Computed values

r2SCAN run on Sn3Cd3SSe5 [P3m1, no. 156], in the unit cell of Pb3Cd3SSe5 finished: calculated smallest direct gap = 1.139 eV
r2SCAN run on Y3Rh2PtZn3 [P-62m, no. 189] finished: absorption of a small sphere in water (400 to 700 nm) = 17 μm²/μm³, absorption of a small sphere in water (700 to 1350 nm) = 4.7 μm²/μm³
r2SCAN run on CaYPdAu [Amm2, no. 38] (remark: metallic, and in good metals electrons carry most of the heat) finished: bulk over shear modulus = 2.79, longitudinal sound speed = 3.71 km/s, transverse sound speed = 1.83 km/s, mean sound speed = 2.05 km/s, Debye temperature = 213 K, minimum lattice thermal conductivity = 0.50 W/(m K)
r2SCAN run on HfTi3Cr3N7 [I4mm, no. 107] (remark: not the ground state) finished: density of states within about 0.4 eV of the Fermi level = 0.326 states/eV per atom, spin polarisation near the Fermi level = 2.60 %, largest spin moment on one atom = 2.529 μB
HSE06 run on ScAu5 [P4/mmm] finished: lowest optical phonon at the zone centre (negative if imaginary) = 57.27 cm⁻¹
r2SCAN shifted to the HSE06 gap run on BeGeAsP [Cc, no. 9] finished: calculated onset above band gap = 1.21 eV, onset of direct absorption at 10 per μm = 2.84 eV, direct absorption at 589 nm = 0.037 per μm, efficiency of an ideal solar cell 0.5 μm thick by direct absorption = 6.1 %
r2SCAN run on ZnIrSbO6 [P4_2nm, no. 102] finished: mean phonon frequency (Zn) = 187 cm-1, mean phonon frequency (Ir) = 209 cm-1, mean phonon frequency (Sb) = 224 cm-1, mean phonon frequency (O) = 474 cm-1
r2SCAN+rVV10 run on ordered CdSn0.5Ge0.5N2 [Pmn2_1, no. 31] finished: formation energy = 0.0 eV per atom
full matrix elements in PBEsol, on HSE06's bands run on magnesium scandium selenide spinel finished: electron mobility from full matrix elements = 78 cm²/(V s)
HSE06+SOC run on AgCd2AlTe4 [I-42m, no. 121] finished: undoped Seebeck coefficient with scattering by density of states (900 K) = -896 μV/K
PET-OMat-S (machine-learned potential) run on ordered SnS0.8Te0.2 [R-3m, no. 166] finished: elastic constant C44 = 40.41 GPa, Poisson's ratio (Hill average) = 0.304, longitudinal speed of sound in a polycrystal = 3.960 km/s, transverse speed of sound in a polycrystal = 2.101 km/s, elastic Debye temperature = 234.7 K
r2SCAN+rVV10 with HSE06 band edges run on cubic CuBr(110)/cubic CdS(110) junction (remark: not checked against measurements) finished: valence offset (film less substrate) = 0.96 eV, conduction offset (film less substrate) = 1.04 eV